Ti2FeIr2PdTl2 in P-4m2, tetragonal, at the lattice parameters of Ti2FeIr2PdAl2 by WC => density of electronic states g(E) within roughly 0.2 eV on either side of the Fermi level 0.536 states/eV per atom, spin polarization around the Fermi energy 26.01 %, largest local spin magnetic moment μ_spin 0.842 μB
CrAu8Ag2 in P-1, triclinic, (1 0 0) facet, slab thickness = 9.8 Å by r²SCAN (remark: not the ground state) => density of electronic states g(E) within roughly 0.2 eV on either side of the Fermi level 0.334 states/eV per atom, spin polarization around the Fermi energy -1.44 %, largest local spin magnetic moment μ_spin 3.905 μB
Sn2ZrS4Te2 in P-3m1, -2.25% uniaxial strain along [11-20], other dimensions held by BEEF-vdW => density of electronic states g(E) within roughly 0.2 eV on either side of the Fermi level 0.315 states/eV per atom
Mg2PtSn in P63/mmc, hexagonal, (0001) facet, slab thickness = 8.4 Å by mTASK (remark: doubtful) => density of electronic states g(E) within roughly 0.2 eV on either side of the Fermi level 0.273 states/eV per atom